We ran r²SCAN shifted to the HSE06 gap on BaTh(PO₄)₂ [C2, monoclinic] and found that its long-wavelength index of refraction is 1.70, its electronic dielectric constant is 2.88, its n at 589 nm is 1.71, its long-wavelength refractive-index anisotropy is 0.052, its Δn(589 nm) is 0.054 and its Abbe number (νd) is 70.
We ran r²SCAN+rVV10 on rock-salt KF(100) on spinel MgSc₂S₄(100) and found that its work per unit area to separate the interface into two free surfaces is 0.445 J m⁻², its shortest film–substrate distance is 1.95 Å and its dipole potential step across the interface is -2.63 eV.
When ZnIn₂Te₂S₂ [P1, triclinic] is calculated with HSE, the theoretical direct gap Eg^dir is 1.79 eV, the theoretical band gap including spin-orbit coupling is 1.71 eV and the theoretical spin-orbit-corrected direct band-gap energy is 1.71 eV.
When Ca₃Cu₄Sn₇ [C2/m, monoclinic] is calculated with r²SCAN, the ρλ product along the least favorable axis is 30.7 ×10⁻¹⁶ Ω m².
We ran r²SCAN+rVV10 on (NH₄)₃Zr₂(SO₄)F₉·2H₂O [C2/m, monoclinic] and found that its average atomic basin volume of nitrogen from Bader analysis is 14.2 Å3, its average atomic basin volume of hydrogen from Bader analysis is 2.3 Å3, its average atomic basin volume of zirconium from Bader analysis is 9.3 Å3, its average atomic basin volume of sulfur from Bader analysis is 3.5 Å3, its average atomic basin volume of oxygen from Bader analysis is 16.4 Å3 and its average atomic basin volume of fluorine from Bader analysis is 13.4 Å3.
We ran MACE-MPA-0 (machine-learned potential) on MoCo₂ [Cmcm, orthorhombic] and found that its E_form is 0.05 eV per atom.
We ran r²SCAN+rVV10 on BaSi₂As₂ [P4₂mc, tetragonal] (for T = 600 K) and found that its 50% thermal conductivity accumulation frequency is 31 cm^-1 and its 90% thermal conductivity accumulation frequency is 117 cm^-1.
When GdDyZn2As2O2 [P4mm] is calculated with r²SCAN shifted to the HSE06 gap (remark: 4f levels left out), the theoretical onset energy in excess of the band gap Eg is 0.53 eV, the direct-transition absorption onset at α = 10 × 10⁴ cm⁻¹ is 3.00 eV, the α at 589 nm (direct transitions only) is 0.28 per μm and the η_max of an ideal 0.5 μm thick solar cell (direct transitions only) is 14.4 %.
We ran r²SCAN on ZrCuSn [P63mc] and found that its elastic stiffness C11 is 212 GPa, its elastic stiffness C12 is 80.7 GPa, its elastic stiffness C13 is 69.5 GPa, its elastic stiffness C33 is 157 GPa and its elastic stiffness C44 is 76.6 GPa.
We ran SevenNet-l3i5 (machine-learned potential) on the (11-20) surface of MgLa2HfO6 [R-3] (5.7 Å film) and found that its E_surf is 0.89 J m⁻².
We ran r²SCAN on Hf₃N [R3̄c, rhombohedral] and found that its modulus of elasticity in shear is 87.7 GPa, its modulus of elasticity is 223 GPa, its Poisson ratio is 0.27, its crystallographic density Dx is 13.2 g cm⁻³, its incompressibility K is 160 GPa and its universal anisotropy factor AU is 0.10.
When Ir₄PtGa₅ [P4/mmm, tetragonal] is calculated with r²SCAN, the volume is 14.1 Å^3/atom.